formula, symmetry, theory, result
monoclinic K₂CdO(O₂), "Cc, #9", HSE06, calculated minimum direct energy gap 2.97 eV; bandgap calculated with spin–orbit coupling (SOC) 2.97 eV
monoclinic Ag₂ZnCoF₆, "P2₁/c, #14", HSE06, maximum absolute site-projected moment within Co spheres 2.66 μB
orthorhombic TaNbB, "Cmcm, #63", "Eliashberg theory (on r²SCAN's linear response, with PBEsol's spin-orbit correction)", "Sommerfeld constant from r2SCAN with any spin-orbit coupling correction included 4.75 mJ/(mol K²); anisotropic Migdal–Eliashberg critical temperature Tc (r²SCAN, SOC-corrected where applicable) 0.0 K; EPC constant λ 0.33; r2SCAN-based isotropic Migdal–Eliashberg critical temperature corrected for spin-orbit interaction where applicable 0.0 K; product λ⟨ω²⟩ of EPC constant and mean square phonon frequency in r2SCAN, with any SOC correction 333 meV²; logarithmic average phonon frequency ω_log in r2SCAN, including any spin-orbit correction 22.7 meV"
monoclinic LuMoN₃, "C2/c, #15", r²SCAN, average volume per atom 14.8 Å^3/atom
triclinic La₂Mo₂O₉, "P1, #1", "r²SCAN, of the electrons alone, at long wavelengths", optical index n 2.090; n_max − n_min 0.110
cubic BaSr₃Ni, "Pm-3m, #221", r²SCAN, average volume per atom 45.3 Å^3/atom
PuRu3B2, P6/mmm, r²SCAN, ε2^inter(3 eV) 14; ε2^inter(5 eV) 9.4
I4₁/amd hafnium silicate (100)/Cmme Pb₂OClF(001), -, r²SCAN+rVV10, ideal work of separation (W_sep) 1.06 J m⁻²; smallest cross-interface atomic separation 2.11 Å; interface dipole (ID) 0.523 eV